GaSe2 in P-1, for T = 300 K by r²SCAN+rVV10 => κL,a 6.9 W/m-K, LTC along the b-axis 1.0 W/m-K, lattice part of the thermal conductivity along c 4.3 W/m-K
a-Zr–O (33.3 at.% Zr and 66.7 at.% O), Zr-site Ta by HSE06 hybrid DFT (remark: this method failed its lab check; a learned potential made the glass) => σ[ε(+1/0)] over sites, level referenced to the VBM 0.14 eV, σ[ε(0/-1)] over sites, level referenced to the VBM 0.15 eV, σ[ε(+1/-1)] over sites, level referenced to the VBM 0.04 eV
La2Ni3CuAs4 in P-4m2 by r2SCAN meta-GGA => La 5d electron count per atom (filled states) 2.3, La 4f electron count per atom (filled states) 0.2, band center ε_4f − EF of occupied La states -1.99 eV, Ni 3d electron count per atom (filled states) 8.9, band center ε_3d − EF of occupied Ni states -2.08 eV, Cu 3d electron count per atom (filled states) 9.7
AgInTeSe in Cc, P1 atomic arrangement with 67% mixed pairs by HSE06 hybrid DFT => calculated band gap 0.96 eV
Li2Pb2O3 in P2_1/c by r²SCAN+rVV10 shifted to the HSE06 gap => static refractive index n(0) 2.15, high-frequency relative permittivity 4.60, real refractive index (589 nm) 2.27, optical birefringence (λ → ∞) 0.141, optical anisotropy Δn (589 nm) 0.187, Abbe number 12
Ag6ZnSb in P-1 by r2SCAN meta-GGA => unscreened Drude plasma energy 5.20 eV, lowest principal unscreened plasma frequency 4.40 eV, plasmonic quality factor −ε1/ε2 at 633 nm 0.60, αs (opaque sample) 31 %, daylight transmittance of a 10 nm film 22 %, spectral extent of optical hyperbolicity 0.00 eV
BaO3 in Aea2 by full matrix elements in PBEsol, on HSE06's bands => mobility of electrons from a full-matrix-element calculation 7 cm²/(V s)
MgSiTeO6 in P312 by r2SCAN meta-GGA => B0 149 GPa